Calculated properties

IrCu4Zn4 intermetallic (space group No. 139) by r²SCAN -> energy above the convex hull 57 meV/atom, cohesive energy Ec 3.29 eV atom⁻¹, density of states at the Fermi level 0.33 per eV per atom, unrenormalized Sommerfeld coefficient γ0 7.11 mJ/(mol K²), D_calc 10.31 g/cc, formation energy with SOC -0.106 eV atom⁻¹
YMn2Ga5 intermetallic (space group No. 139) by r²SCAN -> energy above the convex hull 54 meV/atom, cohesive energy Ec 3.47 eV atom⁻¹, density of states at the Fermi level 0.27 per eV per atom, unrenormalized Sommerfeld coefficient γ0 5.12 mJ/(mol K²), D_calc 6.81 g/cc
Ti2Ta3Ru (space group P63/mmc) by r²SCAN -> energy above the convex hull 186 meV/atom, cohesive energy Ec 6.70 eV atom⁻¹, density of states at the Fermi level 0.41 per eV per atom, unrenormalized Sommerfeld coefficient γ0 5.88 mJ/(mol K²), D_calc 11.49 g/cc, formation energy with SOC -0.110 eV atom⁻¹
yttrium silver selenide Y2AgSe (space group No. 166) by r2SCAN+rVV10 -> energy above the convex hull 93 meV/atom, cohesive energy Ec 4.74 eV atom⁻¹, density of states at the Fermi level 0.62 per eV per atom, unrenormalized Sommerfeld coefficient γ0 5.88 mJ/(mol K²), D_calc 6.06 g/cc